BaSrMg₂Si₂ [P4mm, no. 99], temperature: 600 K by DFT (r2SCAN) (remark: metallic, and in good metals electrons carry most of the heat; the lattice part leaves out scattering by electrons, so may be too high) => grain-interior phonon thermal conductivity parallel to a at 100 nm grain size 1.6 W/m·K, phonon thermal conductivity in the b direction inside one 100 nm grain 1.6 W/m·K, c-axis lattice thermal conductivity of a single 100 nm grain 0.86 W/m·K
SrMgAsF [P4/nmm], at 300 K by DFT (r2SCAN) => grain-interior phonon thermal conductivity parallel to a at 100 nm grain size 5.1 W/m·K, phonon thermal conductivity in the b direction inside one 100 nm grain 5.1 W/m·K, c-axis lattice thermal conductivity of a single 100 nm grain 1.4 W/m·K
RbGd3F10 [P63mc], at 300 K by DFT (r2SCAN) => grain-interior phonon thermal conductivity parallel to a at 100 nm grain size 1.3 W/m·K, phonon thermal conductivity in the b direction inside one 100 nm grain 1.3 W/m·K, c-axis lattice thermal conductivity of a single 100 nm grain 1.2 W/m·K
La₃WO₆(BO₃) [P6₃, no. 173], temperature: 600 K by DFT (r2SCAN) => grain-interior phonon thermal conductivity parallel to a at 100 nm grain size 0.94 W/m·K, phonon thermal conductivity in the b direction inside one 100 nm grain 0.94 W/m·K, c-axis lattice thermal conductivity of a single 100 nm grain 1.1 W/m·K
Cu₂Ga₂Te₃S [C2, no. 5], temperature: 600 K by r2SCAN+rVV10 => grain-interior phonon thermal conductivity parallel to a at 100 nm grain size 2.1 W/m·K, phonon thermal conductivity in the b direction inside one 100 nm grain 2.2 W/m·K, c-axis lattice thermal conductivity of a single 100 nm grain 2.2 W/m·K
BiVO(PO₄) [P1̄, no. 2], temperature: 600 K by r2SCAN+U => grain-interior phonon thermal conductivity parallel to a at 100 nm grain size 1.9 W/m·K, phonon thermal conductivity in the b direction inside one 100 nm grain 2.2 W/m·K, c-axis lattice thermal conductivity of a single 100 nm grain 2.1 W/m·K
AlCrF₆ [R3̄, no. 148], temperature: 300 K by r2SCAN+U => grain-interior phonon thermal conductivity parallel to a at 100 nm grain size 9.8 W/m·K, phonon thermal conductivity in the b direction inside one 100 nm grain 9.8 W/m·K, c-axis lattice thermal conductivity of a single 100 nm grain 14 W/m·K
AgPd₂S₃ [P3̄m1, no. 164], temperature: 600 K by DFT (r2SCAN) => grain-interior phonon thermal conductivity parallel to a at 100 nm grain size 1.0 W/m·K, phonon thermal conductivity in the b direction inside one 100 nm grain 1.0 W/m·K, c-axis lattice thermal conductivity of a single 100 nm grain 0.37 W/m·K
perovskite BaZrS₃ [Pnma, no. 62], temperature: 300 K by r2SCAN+rVV10 => grain-interior phonon thermal conductivity parallel to a at 100 nm grain size 1.6 W/m·K, phonon thermal conductivity in the b direction inside one 100 nm grain 1.8 W/m·K, c-axis lattice thermal conductivity of a single 100 nm grain 1.6 W/m·K
clerite (MnSb₂S₄), temperature: 300 K by DFT (r2SCAN) => grain-interior phonon thermal conductivity parallel to a at 100 nm grain size 0.60 W/m·K, phonon thermal conductivity in the b direction inside one 100 nm grain 2.3 W/m·K, c-axis lattice thermal conductivity of a single 100 nm grain 0.49 W/m·K
CaMg₂VF₈ [Cmmm, no. 65], temperature: 300 K by r2SCAN+U => grain-interior phonon thermal conductivity parallel to a at 100 nm grain size 7.4 W/m·K, phonon thermal conductivity in the b direction inside one 100 nm grain 6.2 W/m·K, c-axis lattice thermal conductivity of a single 100 nm grain 9.3 W/m·K
SrAl₂Sb₂O₇ [R32, no. 155], temperature: 600 K by DFT (r2SCAN) => grain-interior phonon thermal conductivity parallel to a at 100 nm grain size 1.8 W/m·K, phonon thermal conductivity in the b direction inside one 100 nm grain 1.8 W/m·K, c-axis lattice thermal conductivity of a single 100 nm grain 1.4 W/m·K
Bi2CdGeO6 [Pbcn], at 300 K by DFT (r2SCAN) => grain-interior phonon thermal conductivity parallel to a at 100 nm grain size 0.90 W/m·K, phonon thermal conductivity in the b direction inside one 100 nm grain 0.65 W/m·K, c-axis lattice thermal conductivity of a single 100 nm grain 1.3 W/m·K
BaNi₂Sn₂O₇ [I4/mmm, no. 139], temperature: 300 K by r2SCAN+U => grain-interior phonon thermal conductivity parallel to a at 100 nm grain size 5.4 W/m·K, phonon thermal conductivity in the b direction inside one 100 nm grain 5.4 W/m·K, c-axis lattice thermal conductivity of a single 100 nm grain 2.9 W/m·K
Eu₅Ru₂O₁₂ [C2/m, no. 12], temperature: 300 K by DFT (r2SCAN) => grain-interior phonon thermal conductivity parallel to a at 100 nm grain size 4.5 W/m·K, phonon thermal conductivity in the b direction inside one 100 nm grain 6.9 W/m·K, c-axis lattice thermal conductivity of a single 100 nm grain 4.0 W/m·K
Na₃Co₂SbO₆ [C2/m, no. 12], temperature: 300 K by r2SCAN+U => grain-interior phonon thermal conductivity parallel to a at 100 nm grain size 6.1 W/m·K, phonon thermal conductivity in the b direction inside one 100 nm grain 5.8 W/m·K, c-axis lattice thermal conductivity of a single 100 nm grain 3.7 W/m·K